DFT results

crystal; space group; system; theory; theoretical minimum vertical band gap [eV]
Mg2CdSn3O6; Cm; +6.75% shear strain between [100] and [010]; vdW-DF2; 1.546
Al3As3InSb; Pmm2; -; GW (G0W0@HSE06); 1.789